DFT results

wurtzite cadmium(II) selenide by r2SCAN+D3(BJ) -> hole effective mass (harmonic mean over directions) 0.271 m₀ [experiment: hole mass 0.6 m_e (density-of-states)]
BaLaRh4Si4 (barium lanthanum rhodium silicide) in Cmmm by r²SCAN -> mass per unit volume 7.03 g/cm^3, ΔE vs. competing phases 64 meV atom⁻¹, cohesion energy 5.62 eV per atom, N(EF) 0.51 per eV per atom